Simulation summary

[r2SCAN] double perovskite OsYSr2O6, (010) surface plane, top layer O, then O and Sr: occupied surface-state energy relative to the VBM = 0.11 eV, half the trace of the surface stress tensor (tensile positive) = 0.5 N/m
[r2SCAN] BiMg2VO6 (space group Pnma), (301) surface, ending in half a plane of O over half a plane of O and Mg: occupied surface-state energy relative to the VBM = 1.02 eV, half the trace of the surface stress tensor (tensile positive) = -0.5 N/m
[r2SCAN] Nb3LaO9 (space group P21/m), (001) surface plane, top layer 2 O, then La: occupied surface-state energy relative to the VBM = 0.36 eV, half the trace of the surface stress tensor (tensile positive) = -1.2 N/m
[r2SCAN+U] MoAlSr2O6 (space group I4/mmm), (101) surface plane, top layer a half layer of Al, then SrO3: occupied surface-state energy relative to the VBM = 0.26 eV, half the trace of the surface stress tensor (tensile positive) = -1.2 N/m
[r2SCAN] Ca3IrC3N3 (space group P63/m), (10-10) surface plane, top layer N, then Ca: occupied surface-state energy relative to the VBM = 0.12 eV, half the trace of the surface stress tensor (tensile positive) = 0.9 N/m
[r2SCAN] zinc silicate (space group I-42m), (100) surface plane, top layer 2 O, then Zn2Si: occupied surface-state energy relative to the VBM = 0.62 eV, half the trace of the surface stress tensor (tensile positive) = -0.9 N/m
[r2SCAN] Cu5Na2Si4O14 (space group P-1), (122) surface plane, top layer O (out of SiO), then O, Si, Si (out of SiO) and O: occupied surface-state energy relative to the VBM = 0.15 eV, onset of empty surface states below the bulk CB edge = 0.85 eV, half the trace of the surface stress tensor (tensile positive) = 0.8 N/m